1. ZrGe2O6 (space group #162): DFT (PBEsol) directionally averaged long-wavelength refractive index 2.162, refractive index difference ne − no 0.011
2. CsKLi2Se2 (space group #99): DFT (PBEsol) directionally averaged long-wavelength refractive index 2.077, refractive index difference ne − no -0.053